First-principles data

formula	space group	system	theory	remark	result	measured
tantalum disilicide (TaSi2)	Pnma	-	r2SCAN	-	heat of formation -0.4 eV atom⁻¹	TaSi2 (hexagonal, P6222): formation enthalpy -119.3 kJ/mol
MgHf2Ir3	P4/mmm	-	MGGAC	-	DOS near EF (about ±0.2 eV) 0.382 states/eV per atom	-
NaScSeS	R3m	-	r2SCAN	-	m* of holes parallel to the (001) plane 0.47 m₀; hole effective mass along [001] 5.6 m₀	-
ZrP2S6	P42/m	P vacancy, in the growth that favours it most	r2SCAN with HSE06 band edges	-	formation energy ΔEf with the Fermi level at the center of the bandgap 1.73 eV	-
Ta2Ir3B5	Imm2	-	r2SCAN	-	incompressibility 304 GPa	-
Ta2O5	C2/m	-	r2SCAN	-	weighted surface energy of the Wulff shape 0.77 J/m²; Wulff area ratio A_{hkl}/A_total for the dominant form 51 %; particle flatness (Wulff model) 2.26; elongation of the equilibrium crystal shape 1.43; nanoparticle formation energy (size 5 nm) -2.943 eV atom⁻¹	-
Sc2TaCo3	Cmmm	-	r2SCAN	-	minimum Ta–Co interatomic distance 2.58 Å; minimum Sc–Co interatomic distance 2.70 Å	-
AgZn2AlSe4	I-42m	-	r2SCAN with spin–orbit coupling	-	electrical conductivity per relaxation time σ/τ of the undoped material at 900 K 0.00031 ×10¹⁸ per Ω m s	-
Ag2AlBSe4	I-4	vacancy on the selenium sublattice	r2SCAN with HSE06 band edges	-	PL FWHM (300 K, hole capture, initial charge -1) 0.34 eV	-
FePt2	Cmcm	-	r2SCAN	-	ε″ (interband, 0.5 eV) 52; ε″ (interband, 0.75 eV) 48; ε″ (interband, 1 eV) 47; ε″ (interband, 1.25 eV) 40; ε″ (interband, 1.5 eV) 38; ε″ (interband, 2 eV) 30	-
La12In3Bi	P4/mmm	-	r2SCAN	-	partial DOS of La 5d states at EF per eV and La atom 1.25; partial DOS of La 4f states at EF per eV and La atom 0.13; partial DOS of In 5s states at EF per eV and In atom 0.014; partial DOS of In 5p states at EF per eV and In atom 0.57; partial DOS of Bi 6s states at EF per eV and Bi atom 0.011; partial DOS of Bi 6p states at EF per eV and Bi atom 0.22	-
Y2SiP	Cmcm	-	r2SCAN	-	abs. cross section per particle volume (small sphere in water, 400–700 nm) 12 μm²/μm³; abs. cross section per particle volume (small sphere in water, 700–1350 nm) 6.1 μm²/μm³	-
SiO2-Al2O3-B2O3-MgO glass (20.3 mol% Al2O3, 14.4 mol% MgO and 10.5 mol% B2O3, balance SiO2)	-	-	r2SCAN+rVV10	a learned potential made the glass	isochoric specific heat capacity from harmonic phonons at 500 K 1.03 J/g·K; isochoric specific heat capacity from harmonic phonons at 600 K 1.09 J/g·K	-
Ca3Pd2Ag	Cmmm	-	r2SCAN	-	single-crystal elastic constant C11 86.8 GPa; single-crystal elastic constant C12 36.2 GPa; single-crystal elastic constant C13 36.7 GPa; single-crystal elastic constant C22 88.2 GPa; single-crystal elastic constant C23 37.3 GPa; single-crystal elastic constant C33 89.7 GPa	-
Fe5Co3	Immm	-	r2SCAN with spin–orbit coupling	-	spin magnetization 2.48 T	-
Ta2Pt	Fmmm	-	r2SCAN	-	heat of formation -0.5 eV atom⁻¹	-
Y3RuAl3Ge2	P-62m	-	r2SCAN	-	ε″ (interband, 0.5 eV) 12; ε″ (interband, 0.75 eV) 16; ε″ (interband, 1 eV) 18; ε″ (interband, 1.25 eV) 19; ε″ (interband, 1.5 eV) 20; ε″ (interband, 2 eV) 18	-
LaBN2	R-3m	(10-10) biaxial strain, ε = -0.75%	r2SCAN	-	lowest Γ-point phonon frequency excluding acoustic modes (imaginary reported as negative) 202.9 cm^-1; lattice thermal conductivity at 300 K, averaged over x, y and z 17.22 W/mK; basal-plane (⊥ c) lattice thermal conductivity at T = 300 K 16.73 W/mK; κL along the c axis at 300 K 18.22 W/mK; directionally averaged lattice thermal conductivity at 300 K without isotope scattering 17.29 W/mK	-
4H-silicon carbide	-	O_i diffusion, charge state -2	RPA+ on HSE06's orbitals	HSE06's own value at that k-point differs by 0.71 eV from that with the cell's usual sampling, so the defect's levels disperse or its state differs; this method missed its lab check	diffusion barrier in the (0 0 1) plane 3.16 eV	-
FrUF6	R-3	-	HSE06	-	calculated Eg (direct) 4.34 eV	-
Ba2Mg2Al5Ga	C222	-	PBEsol	doubtful: it relaxed to a cell whose proportions differ from the given one's by over 8%	heat of formation -0.2 eV atom⁻¹	-
Rb2IrNb3O12	R-3m	-	r2SCAN	-	calculated band gap with SOC 0.00 eV	-
Mn2Fe5Al	I4/mmm	-	r2SCAN	-	CIELAB lightness L* 84; redness (a*) -1; CIELAB b* 7; C* 7	-
spinel ZnSc2S4	-	-	r2SCAN	-	atomic volume 21 A^3/atom	-